Computed values

* LiFeN (P63mc): PET-OMat-S (machine-learned potential) unit cell volume (Z = 2) 64.30 Å³
* YHgP3O9 (P-6c2): DFT (r2SCAN) volume of the conventional unit cell 476.8 Å³, number of atoms in the cell 28
* Hf2TiO6 (Immm): DFT-PBE volume of the unit cell 187.5 Å³, number of atoms in the cell 18
* Ni2ZnAl (P4/mmm): DFT (r2SCAN) volume of the unit cell 46.60 Å³, number of formula units Z 1
* HfTi2Ru3Fe3Ge3 (Imm2): DFT-PBEsol unit-cell volume 315.1 Å³, number of atoms in the cell 24
* ordered WS1.5Se0.5 (P-6m2): GFN1-xTB (tight binding) unit-cell volume 209.3 Å³, number of atoms in the cell 12
* Ru2CoAg (P3m1): DFT-PBEsol volume of the conventional unit cell 54.12 Å³, number of formula units Z 1, volume per atom 13.53 Å³
* rock-salt SiC (Fm-3m): DFT-PBEsol volume of the conventional unit cell (8 atoms) 65.64 Å³, volume per atom 8.205 Å³
* TaNb2Mo2Rh (I4mm): DFT-PBEsol volume of the conventional unit cell (Z = 4) 386.8 Å³, volume per atom 16.12 Å³
* tungsten(VI) sulfide (WS3) (Pm-3m): DFT (r2SCAN) volume of the conventional unit cell 101.3 Å³, number of atoms in the cell 4
* MnV2P4O14 (P-1): PBE+U unit cell volume (Z = 1) 258.5 Å³
* zinc pyroarsenate (Zn2As2O7) (C2/c): HISS+SOC unit cell volume 546.1 Å³, number of atoms in the cell 44, volume per atom 12.41 Å³